Within GGA-PBEsol, ordered Mg0.25Zn0.25Hg0.5O (space group #2) is found to have a conventional cell volume (8 atoms) of 104.6 Å³.